{"compound": "Mn2SbPb", "space_group": "P-6m2, no. 187", "method": "PET-OMat-S (machine-learned potential)", "volume of the conventional unit cell (4 atoms) [Å³]": 86.52}
{"compound": "Sn3SeS5", "space_group": "P3m1, no. 156", "method": "rVV10", "unit-cell volume (Z = 1) [Å³]": 217.3, "volume per atom [Å³]": 24.14}
{"compound": "Mg5In4Al", "space_group": "P4/mmm, no. 123", "method": "PET-OMAD-S (machine-learned potential)", "unit cell volume (10 atoms) [Å³]": 217.4}
{"compound": "RuCo2NiSi8", "space_group": "Cmmm", "method": "GFN1-xTB (tight binding)", "remark": "doubtful: it relaxed to a cell whose proportions differ from the given one's by over 8%", "volume of the unit cell [Å³]": 354.0, "number of atoms in the cell": 24}